First-principles data

bismuth oxide (P1) by DFT (r2SCAN) → me* (DOS) 1.4 m0, conduction-band effective DOS at room temperature 4.1e+19 cm⁻³, energy offset of the second conduction band from the first 0.35 eV, hole effective mass 4.4 m0, valence-band density-of-states effective mass 4.8 m0, valence-band effective DOS at room temperature 2.6e+20 cm⁻³
SrFeOsO6 (P312) by SevenNet-0 (machine-learned potential) → mean atomic volume 14 Å³/atom
BaMnO2 (Pnma) by r²SCAN+U → average Bader volume of Ba 24.8 Å³, average Bader volume of Mn 13.1 Å³, average Bader volume of O 15.4 Å³
Hf3Te2 (I4/mmm), Bi_Hf (13-fold site), 1 of 15 replaced by rVV10 → ΔE_sub 1.3 eV
K2Ge(IO3)6 (R-3) by DFT (r2SCAN) (remark: without LO-TO splitting) → highest Γ-point phonon frequency 818 cm-1
Mn2P3O10 (P2_1/m) by r²SCAN+U → E_hull 30 meV atom⁻¹, density ρ 3.38 g/cm3
La4YIn5 (P4/mmm) by DFT (r2SCAN) → G 22.9 GPa, elastic modulus 60.0 GPa, Poisson's ratio ν 0.31, density ρ 6.74 g/cm3, bulk modulus of elasticity 53.2 GPa, A^U 3.1
CsKTl2Cl8 (I-4) by r²SCAN+rVV10 shifted to the HSE06 gap → ordinary index no at 589 nm (E ⊥ c) 1.81, c-axis refractive index at 589 nm 1.79